Calculated properties

According to DFT-LDA, Al2 Y1 (Fd-3m) has a volume of the conventional unit cell of 462.9 Å³, a number of formula units Z of 8 and a volume per atom of 19.29 Å³.
At the HSE level, Cd3 Pb1 S1 Se2 Te1 (Fmm2) shows a volume of the conventional unit cell of 2046 Å³, a number of formula units Z of 8 and a volume per atom of 31.97 Å³.
According to r²SCAN, NaBaHgBi (F-43m) has a volume of the conventional unit cell of 539.3 Å³ and a number of atoms in the cell of 16.
According to GGA-PBEsol, TaMo (Cmmm) has a volume of the conventional unit cell (Z = 2) of 65.74 Å³.
At the r²SCAN level, Li2Ag3PuO6 (C2/m) shows a volume of the conventional unit cell of 307.9 Å³, a number of formula units Z of 2 and a volume per atom of 12.83 Å³.
According to DFT-LDA, Cd2 La1 Mg1 (Fm-3m) has a volume of the conventional unit cell of 377.8 Å³ and a number of atoms in the cell of 16.
According to DFT-LDA, Ge1 Ru6 Sn1 (R-3m) (remark: doubtful) has a volume of the conventional unit cell (hexagonal axes) of 340.1 Å³ and a number of formula units Z of 3.
According to r²SCAN, Ca11 Mg32 Na1 Rh16 (P4mm) has a volume of the conventional unit cell of 1184 Å³ and a number of atoms in the cell of 60.
At the GGA-PBE level, Al1 B4 Hf1 (Pmmm) shows a volume of the conventional unit cell (Z = 1) of 55.62 Å³.
At the PET-OMat-S (machine-learned potential) level, Cd2 Nb1 Ni2 Ti1 (P-3m1) shows a volume of the conventional unit cell (Z = 1) of 94.44 Å³.
According to HSE, Br1 Cs1 O4 (I41/amd) has a volume of the conventional unit cell of 510.1 Å³, a number of formula units Z of 4 and a volume per atom of 21.25 Å³.
At the r2SCAN+rVV10 level, B1 Ca2 Ir1 (R3m) shows a volume of the conventional unit cell (hexagonal axes, Z = 3) of 268.2 Å³.
At the r²SCAN level, Mg1 Pb4 S3 Se2 (Cm) shows a volume of the conventional unit cell (20 atoms) of 522.8 Å³ and a volume per atom of 26.14 Å³.
At the r²SCAN level, Li1 Se3 Th1 Tl1 (Cmcm) shows a volume of the conventional unit cell (Z = 4) of 685.9 Å³ and a volume per atom of 28.58 Å³.
According to rVV10, C3H7AsO2 (P-1) has a volume of the conventional unit cell (Z = 2) of 272.4 Å³.
At the GGA-PBEsol level, Al2 Ni1 Ta1 (I4/mmm) shows a volume of the conventional unit cell of 115.5 Å³ and a number of atoms in the cell of 8.
According to RPBE, marcasite-type CrSb2 has a volume of the conventional unit cell of 143.0 Å³, a number of atoms in the cell of 6 and a volume per atom of 23.83 Å³.
At the r2SCAN+rVV10 level, Se5 Si1 V2 (P-1) shows a volume of the conventional unit cell of 1476 Å³ and a number of atoms in the cell of 64.
At the r²SCAN level, Ni5 P3 Sr1 (Cmcm) shows a volume of the conventional unit cell (36 atoms) of 482.8 Å³.
According to MS-B86bl, Br4 Ca1 K2 (I4/mmm) has a volume of the conventional unit cell of 575.6 Å³, a number of atoms in the cell of 14 and a volume per atom of 41.11 Å³.
At the HSE level, SrCaSnPbTe4 (P2/m) shows a volume of the conventional unit cell (Z = 1) of 276.2 Å³.
According to r2SCAN+SOC, Al3 Hf2 W1 (R-3m) has a volume of the conventional unit cell (hexagonal axes) of 313.1 Å³, a number of formula units Z of 3 and a volume per atom of 17.40 Å³.
At the r²SCAN level, Ni2 Pd6 Te1 (Cmmm) shows a volume of the conventional unit cell of 282.2 Å³, a number of atoms in the cell of 18 and a volume per atom of 15.68 Å³.
At the MACE-MPA-0 (machine-learned potential) level, Ni2AgCuIn2 (Amm2) shows a volume of the conventional unit cell (12 atoms) of 215.4 Å³ and a volume per atom of 17.95 Å³.